First-principles data

[r²SCAN] HfPd2Zn3 in P6/mmm: imaginary dielectric function ε2 (interband only) at 0.5 eV = 76, imaginary dielectric function ε2 (interband only) at 0.75 eV = 40, imaginary dielectric function ε2 (interband only) at 1 eV = 25, imaginary dielectric function ε2 (interband only) at 1.25 eV = 25, imaginary dielectric function ε2 (interband only) at 1.5 eV = 23, imaginary dielectric function ε2 (interband only) at 2 eV = 12